I3 Nb1 O1 (C2), at a temperature of 600 K; r2SCAN+rVV10; frequency below which heat is carried (50%): 120 cm-1; frequency below which heat is carried (90%): 750 cm-1
Ca7SnN6 (Ibam), at 600 K; r2SCAN; frequency below which heat is carried (50%): 63 cm-1; frequency below which heat is carried (90%): 241 cm-1
Ga1 N4 Ta1 Zn2 (Pmn21), at a temperature of 300 K; r2SCAN; frequency below which heat is carried (50%): 64 cm-1; frequency below which heat is carried (90%): 141 cm-1
SrMgVF6 (P-31c), at 600 K; r2SCAN+U; frequency below which heat is carried (50%): 56 cm-1; frequency below which heat is carried (90%): 146 cm-1